compound	symmetry	theory	result
tetragonal SrNiRuP2	I-4m2, #119	r²SCAN	EFG asymmetry (Ru) 0.00; size of the Ru NMR quadrupolar coupling CQ 8.08 MHz; Ru NQR frequency ν_NQR (highest line) 2.43 MHz; EFG tensor eigenvalue Vzz for P 1.79 ×10²¹ V/m²; EFG asymmetry (P) 0.32
LiCuPu2O2Se2	P-4m2	r²SCAN	EFG asymmetry (Se) 0.90
cubic LiSr4B3N6	Im-3m, #229	r²SCAN	EFG asymmetry (B) 0.00; size of the B NMR quadrupolar coupling CQ 3.40 MHz; B NQR frequency ν_NQR (highest line) 1.70 MHz; EFG tensor eigenvalue Vzz for N -0.59 ×10²¹ V/m²; EFG asymmetry (N) 0.00; size of the N NMR quadrupolar coupling CQ 0.289 MHz
tetragonal Pt2RhIn	I-4m2, #119	r²SCAN	EFG asymmetry (Rh) 0.00; EFG tensor eigenvalue Vzz for In -2.11 ×10²¹ V/m²; EFG asymmetry (In) 0.00; size of the In NMR quadrupolar coupling CQ 39.4 MHz; In NQR frequency ν_NQR (highest line) 6.57 MHz